Within r2SCAN+rVV10 with HSE06 band edges, a WSi₂N₄/HfNCl heterobilayer (remark: this method failed a lab check: barrier for holes) is found to have a VBM of the bottom layer relative to the top layer of -1.834 eV.
HfS2 on MgAl2Se4 was studied in r2SCAN+rVV10 with HSE06 band edges (remark: this method failed a lab check: barrier for holes), where its VBM of the bottom layer relative to the top layer equals 1.507 eV.